| Compound | Symmetry | System | Theory | Electron band mass [m_0] |
|---|---|---|---|---|
| Ag₄Hg₃Sn₂Se₉ | P1, triclinic | - | r2SCAN+rVV10 | 0.16 |
| Cs₂RbSrF₅ | Immm, orthorhombic | - | r²SCAN | 0.53 |
| C₇H₆N₂S | P2₁/m, monoclinic | - | r2SCAN+rVV10 | 8.10 |
| zinc-blende beryllium selenide | - | biaxial ε∥ = -1%, (111) plane | r²SCAN | 0.34 |
| calcium dihydrogen phosphate | P-1, triclinic | - | r²SCAN | 0.55 |
| HfSeHBr | R3m, rhombohedral | 2D form, 1L nanosheet | HSE06+D3(BJ) | 0.35 |
| BaGa2B2O7 | R32 | - | r2SCAN+D3(BJ) | 0.56 |
| CrTiSnO₆ | P4₂nm, tetragonal | - | r2SCAN+U | 7.40 |
| Y₂H₂Br₃Cl | P3m1, trigonal | - | r2SCAN+rVV10 | 1.60 |
| RaVN₂ | Cmce, orthorhombic | - | r²SCAN | 2.00 |
| Na₃Tl₃VBr₈ | R-3m, rhombohedral | - | r2SCAN+U+rVV10 | 0.60 |
| MgHF | Pmn21 | - | TASK | 0.53 |